{"formula": "TlBa2BiO6", "sg": "C2/m", "xc": "DFT-r2SCAN", "mh* along b [m₀]": 0.48, "hole effective mass along the c axis [m₀]": 0.84, "mh* (⊥ bc plane) [m₀]": 3.5}
{"formula": "monoclinic Ca3Mg7Pd4", "sg": "C2/m", "xc": "DFT-r2SCAN", "plasma frequency ωp [eV]": 4.34, "square root of the mean-square Fermi velocity [×10⁵ m/s]": 6.13, "product of resistivity and mean free path [×10⁻¹⁶ Ω m²]": 17.4, "ωp,min [eV]": 3.92, "maximum plasma frequency [eV]": 4.84, "ρ0λ along the best axis [×10⁻¹⁶ Ω m²]": 14.3}
{"formula": "BP (110) [F-43m]/PtS (101) [P42/mmc] junction", "xc": "r²SCAN+rVV10", "ideal work of separation [J m⁻²]": 1.35, "shortest distance across the interface [Å]": 1.93, "dipole-induced potential shift at the interface [eV]": -0.0937}
{"formula": "triclinic C12H12Cl4CuN2", "sg": "P-1", "xc": "r²SCAN+rVV10", "elastic stiffness constant C44 [GPa]": 16.2, "elastic stiffness constant C55 [GPa]": 6.5, "elastic stiffness constant C66 [GPa]": 3.6, "elastic stiffness constant C14 [GPa]": -4.6, "elastic stiffness constant C15 [GPa]": 0.7, "elastic stiffness constant C16 [GPa]": 0.6}
{"formula": "tetragonal Nb2Ru4TiAl", "sg": "P4/mmm", "case": "m/n superlattice, m = 1, n = 1", "xc": "revTPSS", "remark": "doubtful: the average over energy may be far from the value at the Fermi level itself, and can even change the other way", "DOS within ~0.4 eV of EF [states/eV per atom]": 0.665}
{"formula": "monoclinic Ca4LaO(BO3)3", "sg": "Cm", "xc": "HSEsol", "formation enthalpy [eV atom⁻¹]": -3.1}
{"formula": "Ag2HgSiS4", "sg": "Pmn21", "xc": "r²SCAN + SOC", "remark": "The undoped crystal's own electrons and holes change the coefficient by 10 μV/K or more up to 10¹⁸ per cm³ at 900 K, and the second set's often at heavier doping and lower temperature too. Those values hang on the gap, and on giving electrons and holes the same relaxation time. r2SCAN usually makes a gap too narrow. HSE06 gives these bands a gap of 1.65 eV", "intrinsic electrical conductivity in the a direction divided by the relaxation time at 600 K [×10¹⁸ per Ω m s]": 0.00057, "intrinsic electrical conductivity in the a direction divided by the relaxation time at 900 K [×10¹⁸ per Ω m s]": 0.022, "b-axis electrical conductivity per relaxation time σ/τ of the undoped material at 600 K [×10¹⁸ per Ω m s]": 0.00035, "b-axis electrical conductivity per relaxation time σ/τ of the undoped material at 900 K [×10¹⁸ per Ω m s]": 0.013, "relaxation-time-normalized electrical conductivity of the undoped crystal parallel to the c axis at 600 K [×10¹⁸ per Ω m s]": 0.00041, "relaxation-time-normalized electrical conductivity of the undoped crystal parallel to the c axis at 900 K [×10¹⁸ per Ω m s]": 0.016}
{"formula": "triclinic SrAgBr6", "sg": "P-1", "xc": "r²SCAN+rVV10", "CBM effective mass [m₀]": 11.00}
{"formula": "tetragonal TiAlSe", "sg": "P4/nmm", "xc": "PBEsol+DMFT", "largest screened d-shell local moment in the paramagnetic phase [μ_B]": 0.200, "maximum short-time (τ = 0) d-shell moment [μ_B]": 1.612, "quasiparticle mass enhancement factor m*/mb": 1.171}
{"formula": "monoclinic YScZr", "sg": "C2/m", "xc": "DFT-r2SCAN", "ρ × λ (worst axis) [×10⁻¹⁶ Ω m²]": 33.0}
{"formula": "monoclinic Bi5SbS4Te5", "sg": "Cm", "case": "two-dimensional crystal, 2L", "xc": "HISS+SOC", "E_vac − E_CBM [eV]": 5.5}
{"formula": "monoclinic V3O4F2", "sg": "P21", "xc": "r²SCAN+U", "μ0M [T]": 0.61}